{"compound": "GaAl₄As₄Sb", "space_group": "I4̄m2, no. 119", "system": "(100) facet, film thickness 4.1 Å", "method": "r2SCAN meta-GGA", "surface electron affinity (EA) [eV]": 3.59}
{"compound": "KOH", "space_group": "P2₁/c, no. 14", "system": "(001) facet, outermost layer H, subsurface O, from the bulk band edges", "method": "r2SCAN meta-GGA", "surface electron affinity (EA) [eV]": 0.06}
{"compound": "ZnB₂O₄", "space_group": "C2/c, no. 15", "system": "(110) facet, outermost layer O, subsurface B, from the bulk band edges", "method": "r2SCAN meta-GGA", "surface electron affinity (EA) [eV]": 2.59}
{"compound": "Sr₄CaO₅", "space_group": "I4/m, no. 87", "system": "(110) facet, outermost layer SrO, subsurface CaO, from the bulk band edges", "method": "HSE06 hybrid DFT", "surface electron affinity (EA) [eV]": -0.35}
{"compound": "YAlGeO₅", "space_group": "Pbam, no. 55", "system": "(201) facet, outermost layer O, subsurface O, from the bulk band edges", "method": "HSE06 hybrid DFT", "surface electron affinity (EA) [eV]": 1.85}
{"compound": "ZnBeSe₂", "space_group": "P4̄m2, no. 115", "system": "(001) facet, outermost layer a half-occupied layer of Zn, subsurface Se, from the bulk band edges", "method": "r2SCAN meta-GGA", "surface electron affinity (EA) [eV]": 2.39}
{"compound": "palmierite-type Ba₃V₂O₈", "system": "(101̄1) facet, outermost layer a half-occupied layer of Ba, subsurface Ba and O, from the bulk band edges", "method": "r2SCAN meta-GGA", "surface electron affinity (EA) [eV]": 0.68}
{"compound": "YI₃", "space_group": "R3̄, no. 148", "system": "(0001) facet, outermost layer 3 I, subsurface 2 Y, from the bulk band edges", "method": "HSE06 hybrid DFT", "surface electron affinity (EA) [eV]": 3.32}
{"compound": "Ba₂V₂Te₂O₁₁", "space_group": "P2₁/m, no. 11", "system": "(001) facet, outermost layer O, subsurface V, 2 O, O, BaO and 2 Te, from the bulk band edges", "method": "r2SCAN meta-GGA", "surface electron affinity (EA) [eV]": 4.67}
{"compound": "AgCoF₆", "space_group": "P1̄, no. 2", "system": "(010) facet, outermost layer F, subsurface F and F, from the bulk band edges", "method": "r2SCAN+U+rVV10", "surface electron affinity (EA) [eV]": 8.32}
{"compound": "inverse spinel NiAl₂O₄", "space_group": "P4₁22, no. 91", "system": "(100) facet, outermost layer a half-occupied layer of Ni₂O₄, subsurface NiAl₃O₄, from the bulk band edges", "method": "r2SCAN+U", "surface electron affinity (EA) [eV]": 2.00}
{"compound": "Tutton salt Cs₂Mn(SO₄)₂·6H₂O", "system": "(102̄) facet, outermost layer H, subsurface H and H, from the bulk band edges", "method": "HSE06 hybrid DFT", "surface electron affinity (EA) [eV]": 0.46}
{"compound": "AgHg₂BS₄", "space_group": "Pmn2₁, no. 31", "system": "(110) facet, outermost layer BS, subsurface S, from the bulk band edges", "method": "HSE06 hybrid DFT", "surface electron affinity (EA) [eV]": 4.74}
{"compound": "WMoS₃Se", "space_group": "Pmc2₁, no. 26", "system": "isolated sheet, 1-layer slab", "method": "DFT-LDA", "remark": "doubtful", "surface electron affinity (EA) [eV]": 4.30}
{"compound": "CaPb₂Br₆", "system": "neutral V_Br defect (next to 1 Ca and 2 Pb) in a sheet, calculated in a cell of 27 atoms", "method": "r2SCAN+rVV10", "remark": "doubtful", "electron affinity (EA) [eV]": 4.29}
{"compound": "Zn₂In₂O₅", "space_group": "R3m, no. 160", "system": "(112̄0) facet, outermost layer Zn₂In₂O₅, subsurface Zn₂In₂O₅, from the bulk band edges", "method": "r2SCAN meta-GGA", "surface electron affinity (EA) [eV]": 4.74}